{"compound": "Li2PaTaO6", "space_group": "P21/c", "method": "DFT (r2SCAN)", "splitting of the top two valence bands [eV]": 0.00}
{"compound": "ordered Sr0.2Ca0.8Se", "space_group": "C2/m", "method": "r²SCAN+rVV10", "splitting of the top two valence bands [eV]": 0.00}
{"compound": "Tl2CdCl4", "space_group": "Pbam", "method": "r²SCAN+rVV10", "splitting of the top two valence bands [eV]": 0.00}
{"compound": "C2H8N4O4Se", "space_group": "P-1", "method": "r²SCAN+rVV10", "splitting of the top two valence bands [eV]": 0.37}
{"compound": "GaAlP2S8", "space_group": "P222", "method": "r²SCAN+rVV10", "splitting of the top two valence bands [eV]": 0.60}
{"compound": "Rb4SnO3", "space_group": "Cc", "method": "r²SCAN+rVV10", "splitting of the top two valence bands [eV]": 0.09}
{"compound": "RbHIF7", "space_group": "P-1", "method": "DFT (r2SCAN)", "splitting of the top two valence bands [eV]": 0.09}
{"compound": "Cs3Hg2Cl2F5", "space_group": "I4/mmm", "method": "r²SCAN+rVV10", "splitting of the top two valence bands [eV]": 0.31}
{"compound": "C14H15Br2NO", "space_group": "P-1", "method": "r²SCAN+rVV10", "splitting of the top two valence bands [eV]": 0.06}